* L21 MnCo2Si: PBEsol+DMFT largest long-lived d-shell local moment in the paramagnetic state 3.304 Bohr magnetons, maximum equal-time d-shell moment 3.503 Bohr magnetons
* PdPtBi2O8 (space group P2/m), on the lattice of NiPtBi2O8: PBEsol+DMFT largest long-lived d-shell local moment in the paramagnetic state 0.352 Bohr magnetons, maximum equal-time d-shell moment 1.151 Bohr magnetons, effective mass enhancement 1.319
* HfV2In (space group P4/mmm): PBEsol+DMFT (remark: not the ground state) largest long-lived d-shell local moment in the paramagnetic state 1.216 Bohr magnetons, maximum equal-time d-shell moment 2.258 Bohr magnetons, effective mass enhancement 2.152
* FeCoS2 (space group P-4m2): PBEsol+DMFT largest long-lived d-shell local moment in the paramagnetic state 0.327 Bohr magnetons, maximum equal-time d-shell moment 1.927 Bohr magnetons, effective mass enhancement 1.371
* Ti3MoB4 (space group R-3m), same cell size and shape as Ti3CrB4: PBEsol+DMFT largest long-lived d-shell local moment in the paramagnetic state 0.059 Bohr magnetons, maximum equal-time d-shell moment 1.683 Bohr magnetons, effective mass enhancement 1.060
* Pt7Ni4 (space group P-1): PBEsol+DMFT largest long-lived d-shell local moment in the paramagnetic state 0.392 Bohr magnetons, maximum equal-time d-shell moment 1.058 Bohr magnetons, effective mass enhancement 1.614
* Co4ZnSi3 (space group R3), ε_biax = -1.6% in the (0001) plane: PBEsol+DMFT largest long-lived d-shell local moment in the paramagnetic state 0.234 Bohr magnetons, maximum equal-time d-shell moment 1.333 Bohr magnetons, effective mass enhancement 1.420
* Mo3VS2Se6 (space group P3m1): PBEsol+DMFT largest long-lived d-shell local moment in the paramagnetic state 0.540 Bohr magnetons, maximum equal-time d-shell moment 1.910 Bohr magnetons, effective mass enhancement 1.338
* IrNiPd4 (space group Amm2), ε_biax = -0.75% in the (001) plane: PBEsol+DMFT largest long-lived d-shell local moment in the paramagnetic state 0.761 Bohr magnetons, maximum equal-time d-shell moment 1.035 Bohr magnetons
* CrCo5 (space group Cmmm): PBEsol+DMFT largest long-lived d-shell local moment in the paramagnetic state 0.404 Bohr magnetons, maximum equal-time d-shell moment 2.079 Bohr magnetons, effective mass enhancement 1.681
* Co4NiVS8 (space group R3m): PBEsol+DMFT largest long-lived d-shell local moment in the paramagnetic state 0.973 Bohr magnetons, maximum equal-time d-shell moment 1.772 Bohr magnetons, effective mass enhancement 1.831
* Zr2Ti2GeSi (space group P4mm): PBEsol+DMFT largest long-lived d-shell local moment in the paramagnetic state 0.293 Bohr magnetons, maximum equal-time d-shell moment 1.657 Bohr magnetons, effective mass enhancement 1.246